Computed values

Sr3Sc2HfO9 in P-3m1 by MACE-MPA-0 (machine-learned potential) → unit cell volume 211.9 Å³, number of atoms in the cell 15
Al₃AsP₂ in Imm2 by GGA-PBEsol → cell volume V 254.9 Å³, number of atoms in the cell 12
Ag₃S₃Sb in R3 by r2SCAN+rVV10 → volume of the unit cell (hexagonal axes, Z = 3) 525.0 Å³
AgTh₂ in I4/mcm by r2SCAN+rVV10 → cell volume (Z = 4) 330.4 Å³
AlLa₂Y in I4̄m2 by r2SCAN+SOC → cell volume V 238.0 Å³, number of formula units Z 2, volume per atom 29.75 Å³
AsAuSi in R3m by PET-OMat-S (machine-learned potential) → unit cell volume (hexagonal axes) 212.3 Å³, number of formula units Z 3, volume per atom 23.59 Å³
Li2Al2SeTe3 in C2 by SevenNet-0 (machine-learned potential) → unit cell volume (16 atoms) 462.1 Å³
Cu₂RhTi in P4/mmm by LDA → unit cell volume (Z = 1) 49.93 Å³
Se₂Sn in I4̄2d by r²SCAN → unit cell volume (Z = 4) 389.1 Å³
IrLa₂Si₂ in Pbam by GGA-PBE → unit cell volume (10 atoms) 212.6 Å³
GdLu₇Mo₁₁O₄₈S in P1 by r²SCAN → unit-cell volume (Z = 1) 1331 Å³, volume per atom 19.58 Å³
As₄BeMgPb₂ in I4̄ by HSE → volume of the conventional unit cell 415.3 Å³, number of atoms in the cell 16
As₂La₆P₃Te in C2/m by GGA-PBEsol → unit cell volume 677.3 Å³, number of atoms in the cell 24, volume per atom 28.22 Å³
Ni₆PbY₁₂ in Im3̄ by r²SCAN → unit-cell volume (Z = 2) 927.6 Å³
GeO₂ in C2/m by rigid-ion Morse (force field) → cell volume V 178.2 Å³, number of atoms in the cell 18, volume per atom 9.898 Å³
Na₅P₂Rb in Immm by r2SCAN+rVV10 → volume of the unit cell 473.9 Å³, number of atoms in the cell 16, volume per atom 29.62 Å³
AgAu₂Sb in P4/mmm by GGA-PBEsol → volume of the conventional unit cell (Z = 1) 84.15 Å³
AgCl₃Co₂Se in P222₁ by r²SCAN → unit cell volume (Z = 2) 359.7 Å³
Ag₂EuGa₂ in I4/mmm by PET-OMat-S (machine-learned potential) → volume of the conventional unit cell 215.4 Å³, number of atoms in the cell 10
CsS₃Ta in P6₃/mmc by HSEsol → unit cell volume 270.8 Å³, number of atoms in the cell 10, volume per atom 27.08 Å³
GaCr2RhO6 in R3 by HSE → cell volume (hexagonal axes, Z = 3) 294.9 Å³, volume per atom 9.830 Å³
Pd2Au12AlIn in Cmmm by HSE → unit cell volume 549.7 Å³, number of formula units Z 2
MgAl2Se2S2 in C2 by HSE → cell volume V (Z = 2) 329.5 Å³
Ge₃PdY₄ in Pmm2 by r²SCAN → unit cell volume 183.5 Å³, number of atoms in the cell 8
NaLiBe2Sb2 in P4mm by HSE → cell volume V 123.4 Å³, number of formula units Z 1
Hf5Zr3S4 in Cm by GGA-PBEsol → unit cell volume 458.8 Å³, number of formula units Z 2, volume per atom 19.12 Å³
L11 PdPt in R3̄m by BEEF-vdW → cell volume V (hexagonal axes) 94.57 Å³, number of formula units Z 3, volume per atom 15.76 Å³
CaVC in P-1 by r²SCAN → unit-cell volume 1505 Å³, number of atoms in the cell 72
PaTe3 in Cmcm by rev-vdW-DF2 → unit cell volume (16 atoms) 465.9 Å³, volume per atom 29.12 Å³
AlIn₃N₄ in Pm by PET-OMat-S+D3(BJ) (machine-learned potential) → volume of the conventional unit cell 114.0 Å³, number of formula units Z 1, volume per atom 14.25 Å³
CoTi2 in Fm-3m by PET-OMat-S (machine-learned potential) → unit cell volume (Z = 4) 194.0 Å³, volume per atom 16.17 Å³
Cd2Ge2AsP3 in P2221 by r²SCAN → volume of the conventional unit cell (16 atoms) 369.9 Å³